DFT results

orthorhombic SmAgAs2 (space group No. 62) by DFT-r2SCAN → cell volume (16 atoms) 341.4 Å³
tetragonal Ni2InSb (space group No. 123) by PET-OMat-S (machine-learned potential) → volume of the conventional unit cell (Z = 1) 65.25 Å³, volume per atom 16.31 Å³
Zr6NiGa2 (space group P-62m) by DFT-r2SCAN → unit cell volume 179.5 Å³, number of atoms in the cell 9
FeSi-type RuSi (space group P213) by DFT-PBE → unit cell volume 107.0 Å³, number of atoms in the cell 8